Calculations on SrCaPd2As2 (P-3m1) with r2SCAN yield a formation enthalpy of -1.06 eV per atom. With r2SCAN, we obtain for CrC2 (P6/mmm) (at the lattice parameters of CrB2) (remark: without LO-TO splitting) a top zone-centre optical mode of 424 cm-1. With r2SCAN, we obtain for CuAu-ordered GaAlAs2 (P-4m2) a temperature coefficient of the band gap at 300 K of -0.36 meV/K, a zero-point motion correction to the bandgap of -66 meV, a ΔEg at 300 K relative to the static-lattice gap of -137 meV, a temperature-induced bandgap shift from 0 K to 300 K of -71 meV and an average high-frequency dielectric constant ε∞ of 9.70. With r2SCAN, we obtain for IrHg3O6 (R-3) a magnetization M of 0.00 Bohr magnetons per atom. With r2SCAN, we obtain for CuPtRhFe (F-43m) a DOS(EF) of 0.27 per eV per atom. Calculations on TiPdZn2 (Pmmn) with vdW-DF-C09 yield a computed energy gap of 0.00 eV. Calculations on 2H-CuYO2 ((10-10) plane strained biaxially by -2.4%) with PBEsol (remark: doubtful) yield a direction-averaged hole mass mh (harmonic mean) of 1.524 m_0. With r2SCAN+rVV10 with HSE06 band edges, we obtain for cubic AuZn (110)/cubic SrS (100), lattice match 2 (remark: this method failed a lab check: a barrier's change between two metals on one substrate) an Ec − EF at the interface of 1.47 eV and an EF − Ev at the interface of 1.94 eV.